Computed values

Compound; Space group; Theory; Result
MnHfAs2; #164; r2SCAN; volume 19.1 Å³ per atom
CrTiV2O6; R3; r2SCAN+rVV10; "largest atomic moment 2.34 μB; magnetisation 0.00 T"
Ca3BN3; #176; r2SCAN; formation energy -1.19 eV per atom
CoLi6O4; #137; r2SCAN; formation energy -1.84 eV per atom